{"compound": "InNaO (indium sodium oxide)", "space_group": "P4/mmm", "method": "PET-OMat-S (machine-learned potential)", "volume of the unit cell (3 atoms) [Å³]": 52.16}
{"compound": "CoPd", "space_group": "C2/m", "method": "MACE-MPA-0 (machine-learned potential)", "unit-cell volume [Å³]": 107.4, "number of atoms in the cell": 8}
{"compound": "tetragonal Heusler SnFeRh₂", "method": "DFT-r2SCAN", "unit cell volume [Å³]": 119.4, "number of atoms in the cell": 8, "volume per atom [Å³]": 14.93}
{"compound": "K₂NaV₅O₁₄·5H₂O", "space_group": "P1̄", "method": "DFT-r2SCAN", "conventional cell volume (74 atoms) [Å³]": 841.4}
{"compound": "Mg₃SnSe₄ (magnesium tin selenide)", "space_group": "I4̄2m", "method": "r²SCAN+D3(BJ)", "volume of the conventional unit cell (16 atoms) [Å³]": 457.1}
{"compound": "LiMg30IrV16O72", "space_group": "P3", "method": "DFT-r2SCAN", "unit cell volume [Å³]": 1187, "number of atoms in the cell": 120}
{"compound": "GaAlBi₂ intermetallic", "space_group": "Pmm2", "method": "PET-OMAD-S (machine-learned potential)", "unit cell volume [Å³]": 382.5, "number of formula units Z": 3, "volume per atom [Å³]": 31.88}
{"compound": "Sc4Fe2NiBe", "space_group": "R-3m", "method": "DFT-r2SCAN", "volume of the conventional unit cell (hexagonal axes, 72 atoms) [Å³]": 1190}
{"compound": "TiHfSi₂C₄", "space_group": "P3m1", "method": "PET-MAD-S 1.6+D3(BJ) (machine-learned potential)", "cell volume V [Å³]": 98.04, "number of formula units Z": 1}
{"compound": "TiW₇ intermetallic", "space_group": "Cmmm", "method": "GFN1-xTB (tight binding)", "unit-cell volume (16 atoms) [Å³]": 267.7}
{"compound": "BiPt₂SbAs₂", "space_group": "P2₁", "method": "DFT-PBEsol", "unit cell volume [Å³]": 248.7, "number of formula units Z": 2}
{"compound": "HgO (mercury oxide)", "space_group": "P6₃mc", "method": "rev-vdW-DF2", "conventional cell volume [Å³]": 71.16, "number of atoms in the cell": 4, "volume per atom [Å³]": 17.79}